DFT results

formula  space group  system  functional  result
monoclinic Ge1 O4 Sr2  P2₁/m  -  r²SCAN  elastic constant (C44) 20.5 GPa; elastic constant (C55) 42.8 GPa; elastic constant (C66) 11.9 GPa; elastic constant (C15) -29.2 GPa; elastic constant (C25) -0.8 GPa; elastic constant (C35) -10.6 GPa
PbMg2CdTeSSe2  P1  -  r²SCAN  static dielectric constant 10.4
Ir5Cd  P4/mmm  on the lattice of Pt5Cd  r²SCAN  lowest optical phonon at the zone centre (negative if imaginary) 57.50 cm⁻¹
orthorhombic Ba1 Mg1 Sb2 Sn1  Cmc2₁  -  r2SCAN+rVV10  rms displacement at 298 K (Ba, a) 0.110 Å; rms displacement at 298 K (Ba, b) 0.113 Å; rms displacement at 298 K (Ba, c) 0.140 Å; rms displacement at 298 K (Mg, a) 0.118 Å; rms displacement at 298 K (Mg, b) 0.117 Å; rms displacement at 298 K (Mg, c) 0.134 Å
hexagonal Ag3 Cu3 La2 Sr1  P6̄2m  -  r²SCAN  formation energy -0.19 eV per atom
monoclinic Au2 Ba8 Ni1  C2/m  -  r2SCAN+rVV10  log moment slope with log volume -0.09; hydrostatic bulk modulus 12.0 GPa
triclinic Al4 Ba3 O9  P1̄  -  r²SCAN  electronic permittivity 2.96; ionic permittivity 6.24; refractive index 1.72; birefringence 0.018; reflectance below the gap 0.070; electronic polarisability 24.0 Å³ per formula unit
BaOsO3  Pm-3m  -  r²SCAN  largest spin moment within a sphere 0.85 μB